{"formula": "C₂₄H₁₆", "sg": "P2₁", "case": "at 2 GPa", "xc": "CHGNet 0.3.0+D3(BJ) (machine-learned potential)", "remark": "doubtful: it relaxed to a cell whose proportions differ from the given one's by over 8%; without LO-TO splitting", "maximum zone-center phonon frequency (no LO-TO splitting) [1/cm]": 3196}
{"formula": "YPt₂Al intermetallic", "sg": "R3̄m", "xc": "GGA-PBEsol", "remark": "without LO-TO splitting", "maximum zone-center phonon frequency (no LO-TO splitting) [1/cm]": 321}
{"formula": "BaRhIrSn₂ intermetallic", "sg": "I4̄m2", "xc": "GGA-PBEsol", "remark": "without LO-TO splitting", "maximum zone-center phonon frequency (no LO-TO splitting) [1/cm]": 217}
{"formula": "HZnOF", "sg": "Pnma", "case": "strained +3% in shear between [100] and [010]", "xc": "r²SCAN", "remark": "without LO-TO splitting", "maximum zone-center phonon frequency (no LO-TO splitting) [1/cm]": 3689}
{"formula": "CaSc₂Se₄ (calcium scandium selenide)", "sg": "P2/m", "xc": "r2SCAN+rVV10", "remark": "without LO-TO splitting", "maximum zone-center phonon frequency (no LO-TO splitting) [1/cm]": 299}
{"formula": "Ga2Al2N3As", "sg": "P3m1", "xc": "GGA-PBEsol", "remark": "without LO-TO splitting", "maximum zone-center phonon frequency (no LO-TO splitting) [1/cm]": 670}
{"formula": "Sc₄Se₃SCl₄", "sg": "Fmm2", "case": "(001) in-plane biaxial strain of +2%, no out-of-plane cell relaxation", "xc": "rVV10", "remark": "without LO-TO splitting", "maximum zone-center phonon frequency (no LO-TO splitting) [1/cm]": 302}
{"formula": "ordered SnSe₀.₅Te₀.₅", "sg": "Pmmn", "xc": "GGA-PBEsol", "remark": "without LO-TO splitting", "maximum zone-center phonon frequency (no LO-TO splitting) [1/cm]": 124}
{"formula": "thortveitite-type Sc₂Ge₂O₇", "sg": "C2/m", "case": "biaxially strained by +0.75% in the (100) plane", "xc": "MACE-MPA-0+D3(BJ) (machine-learned potential)", "remark": "without LO-TO splitting", "maximum zone-center phonon frequency (no LO-TO splitting) [1/cm]": 938}
{"formula": "IrRhZnGa intermetallic", "sg": "F4̄3m", "xc": "PET-OMAD-S (machine-learned potential)", "remark": "without LO-TO splitting", "maximum zone-center phonon frequency (no LO-TO splitting) [1/cm]": 220}
{"formula": "CrIn4", "sg": "Im-3m", "xc": "HSE", "remark": "without LO-TO splitting", "maximum zone-center phonon frequency (no LO-TO splitting) [1/cm]": 267}
{"formula": "Sr₂MgIrO₆ (strontium magnesium iridium oxide)", "sg": "Fm3̄m", "xc": "r²SCAN", "remark": "has imaginary modes; without LO-TO splitting", "maximum zone-center phonon frequency (no LO-TO splitting) [1/cm]": 811}